We ran PBEsol on K₂CuIrH₆ (P3̄m1, trigonal) and found that its volume of the conventional unit cell (Z = 1) is 135.5 Å³.
When Nb₁₂Ga₃Sn (Pmmm, orthorhombic) is calculated with r2SCAN, the volume of the conventional unit cell (Z = 1) is 281.1 Å³.